hexagonal nickel(II) sulfide / r²SCAN / conventional cell volume (4 atoms) 56.16 Å³
Ni3Pt2O7 (space group P-1) / r²SCAN / cell volume V 132.2 Å³ / number of formula units Z 1 / volume per atom 11.02 Å³
C2Si3 (space group C2/m, monoclinic) / GGA-PBE / unit cell volume 237.4 Å³ / number of atoms in the cell 20
Ca2RuO4 (dicalcium ruthenate) (space group P21/c, monoclinic) / r²SCAN / volume of the unit cell 175.7 Å³ / number of atoms in the cell 14
SrGe2Br5Cl (space group Cm, monoclinic) / SCAN+rVV10 / volume of the conventional unit cell (18 atoms) 560.0 Å³
HgPbSeTe (space group R3m, rhombohedral) / LDA / cell volume V (hexagonal axes, Z = 3) 324.4 Å³ / volume per atom 27.03 Å³
Li2SnS2O (space group P1) / GGA-PBEsol / unit-cell volume (12 atoms) 214.8 Å³ / volume per atom 17.90 Å³
Mg2CaLi4Si2N6 (space group C2/m, monoclinic) / r²SCAN / unit cell volume 302.1 Å³ / number of atoms in the cell 30 / volume per atom 10.07 Å³
Bi4Pt4ScY3 (space group P-43m, cubic) / LDA / cell volume (12 atoms) 281.7 Å³
ZrSe2 (zirconium diselenide) (space group P42/nmc, tetragonal) / AM05 / unit cell volume 139.9 Å³ / number of atoms in the cell 6
ZnCd2MgO4 (space group Pmm2, orthorhombic) / r2SCAN+D3(BJ) / volume of the unit cell 108.3 Å³ / number of formula units Z 1
Cr7LuBa8F40 (space group P1, triclinic) / r2SCAN+U / unit cell volume (56 atoms) 793.0 Å³
La5GeSi2 (space group I4/mcm, tetragonal) / r²SCAN / volume of the conventional unit cell 913.0 Å³ / number of atoms in the cell 32 / volume per atom 28.53 Å³
Au4MnY (space group P4/mmm, tetragonal) / MACE-MPA-0 (machine-learned potential) / conventional cell volume 116.6 Å³ / number of atoms in the cell 6 / volume per atom 19.44 Å³
PtTiSSe3 (space group Pm, monoclinic) / optB88-vdW / cell volume 130.4 Å³ / number of formula units Z 1
MoScN3 (space group Ama2, orthorhombic) / GGA-PBEsol / unit cell volume (Z = 4) 257.0 Å³ / volume per atom 12.85 Å³
Ba5Bi3 (space group P63/mcm) / r²SCAN / volume of the unit cell 723.7 Å³ / number of formula units Z 2
V3C2Si (space group P63/mmc, hexagonal) / r2SCAN+SOC / volume of the unit cell (Z = 2) 125.4 Å³ / volume per atom 10.45 Å³
ilmenite-type VCuO3 (space group R-3, rhombohedral) / HSE / unit cell volume (hexagonal axes, Z = 6) 306.0 Å³
SnZrGeO6 (space group P321, trigonal) / r2SCAN+U+rVV10 / unit-cell volume 302.1 Å³ / number of atoms in the cell 27
Ga2ZnGeO6 (space group P4/mmm, tetragonal) / MACE-MPA-0 (machine-learned potential) / conventional cell volume 111.3 Å³ / number of formula units Z 1 / volume per atom 11.13 Å³
ZrHf2STeSe4 (space group Cm, monoclinic) / rev-vdW-DF2 / unit-cell volume (18 atoms) 460.1 Å³
Rb2AgIrF6 (space group Fm-3m) / GGA-PBEsol / volume of the unit cell 660.8 Å³ / number of formula units Z 4
PaO (protactinium monoxide) (space group Fm-3m, cubic) / r²SCAN / unit-cell volume (8 atoms) 119.1 Å³